DFT results

With r2SCAN, we obtain for Au$_{2}$PdAl (Cmcm) an energy above the hull (EAH) of 67 meV atom⁻¹, an atomisation energy per atom of 4.03 eV atom⁻¹, a Fermi-level density of states of 0.30 per eV per atom, an unenhanced Sommerfeld coefficient γ of 2.84 mJ/(mol K²), a density of 13.52 g/cm³ and a formation energy with SOC of -0.407 eV atom⁻¹. With r2SCAN, we obtain for La2Ge (Pnma) an energy above the hull (EAH) of 34 meV atom⁻¹, an atomisation energy per atom of 4.65 eV atom⁻¹, a Fermi-level density of states of 0.67 per eV per atom, an unenhanced Sommerfeld coefficient γ of 4.74 mJ/(mol K²) and a density of 6.15 g/cm³. With PBEsol+DMFT, we obtain for LaFe$_{2}$AsN (Cmcm) a coefficient of the T-linear term in the electronic heat capacity of 12.690 mJ/(mol K²). With r2SCAN, we obtain for Ni7Cu4Zn (P-1) an energy above the hull (EAH) of 51 meV atom⁻¹, an atomisation energy per atom of 4.13 eV atom⁻¹, a Fermi-level density of states of 0.93 per eV per atom, an unenhanced Sommerfeld coefficient γ of 26.4 mJ/(mol K²) and a density of 9.24 g/cm³. With r2SCAN, we obtain for Co$_{5}$Se$_{8}$ (F$\bar{4}$3m) an energy above the hull (EAH) of 19 meV atom⁻¹, an atomisation energy per atom of 3.69 eV atom⁻¹, a Fermi-level density of states of 0.40 per eV per atom, an unenhanced Sommerfeld coefficient γ of 12.3 mJ/(mol K²) and a density of 6.37 g/cm³. Calculations on amorphous C51H20Si16N13 at 2.572 g/cm³ with r²SCAN+rVV10 (remark: a learned potential made the glass; the alloy has partly unmixed) yield a vibrational entropy at 300 K of 0.794 k_B per atom and a zero-point energy per atom of 174 meV atom⁻¹. With r2SCAN, we obtain for Sr$_{2}$Au$_{6}$GaSn (Pmmn) an energy above the hull (EAH) of 45 meV atom⁻¹, an atomisation energy per atom of 3.57 eV atom⁻¹, a Fermi-level density of states of 0.34 per eV per atom, an unenhanced Sommerfeld coefficient γ of 8.0 mJ/(mol K²), a density of 10.73 g/cm³ and a formation energy with SOC of -0.551 eV atom⁻¹. Calculations on Ti$_{3}$PtN (I4/mcm) with r2SCAN yield an energy above the hull (EAH) of 0.0 meV atom⁻¹, an atomisation energy per atom of 6.26 eV atom⁻¹, a Fermi-level density of states of 0.48 per eV per atom, an unenhanced Sommerfeld coefficient γ of 5.70 mJ/(mol K²), a density of 8.61 g/cm³ and a formation energy with SOC of -1.360 eV atom⁻¹.